r2SCAN+SOC predicts that hole carriers in ordered ZnSe0.2S0.8 (P3m1, trigonal) has a Seebeck coefficient at 600 K (doping 1e+18 per cm³) of 497 μV/K, a Seebeck coefficient at 600 K (doping 1e+19 per cm³) of 304 μV/K, a Seebeck coefficient at 600 K (doping 1e+20 per cm³) of 151 μV/K and a Seebeck coefficient at 600 K (doping 1e+21 per cm³) of 49 μV/K.